{"compound": "ThRh3(111)/dicalcium germanide (100)", "method": "r²SCAN+rVV10", "remark": "this method failed a lab check: work of separation", "W_sep [J m⁻²]": 2.15}
{"compound": "InGaTe2", "space_group": "R-3m", "method": "DFT-LDA", "average volume per atom [Å3/atom]": 25.9}
{"compound": "Hf2TiO6(310)", "space_group": "Pbcn", "method": "r²SCAN", "E_surf [J m⁻²]": 1.47}
{"compound": "Cd2OS", "space_group": "Pnma", "method": "r²SCAN", "mean Bader atomic volume of cadmium [Å^3]": 17.7, "mean Bader atomic volume of oxygen [Å^3]": 14.8, "mean Bader atomic volume of sulfur [Å^3]": 25.4}